Computed values

InKO8Se2 (space group R-3)
functional: HSE06
calculated bandgap energy: 4.92 eV